Simulation summary

La2ZrO5 in Pnma by DFT-r2SCAN → bulk modulus 144 GPa
Ca2MgSnN in P4/mmm by MACE-MPA-0 (machine-learned potential) → bulk modulus 50 GPa